Computed values

At the r2SCAN level, FeInUS3 in Cmcm shows a ħω_p of 1.80 eV, an rms electron group velocity at EF of 2.60 ×10⁵ m/s, a λ × ρ0 of 43.2 ×10⁻¹⁶ Ω m², a ħω_p,min of 0.46 eV, a Drude plasma energy (maximum over directions) of 2.64 eV and a ρ0λ along the best axis of 20.5 ×10⁻¹⁶ Ω m².
At the r2SCAN with HSE06 band edges level, PtSi on Cd2SeTe(110) (remark: this method failed a lab check: a barrier's change between two contacts on one III–V crystal; this method failed a lab check: a barrier's change between two nitrides or other such compounds on Si or Ge) shows a Schottky barrier Φn of -0.182 eV and a Schottky barrier Φp of 1.28 eV.